DFT results

compound; symmetry; theory; result
ordered YGa1.5Sc0.5N3; C2; HSE06; "conventional cell volume 276.3 Å³; number of atoms in the cell 24"
Sc2CuS; Cmcm; r2SCAN; "unit-cell volume 283.8 Å³; number of atoms in the cell 16"